DFT results

When CuPN2 in I-42d is calculated with r²SCAN+rVV10, the total spin moment is 0.00 μB per formula unit. When KAl3GeSb2 in Pnnm is calculated with HSE06, the total spin moment is 0.00 μB per formula unit.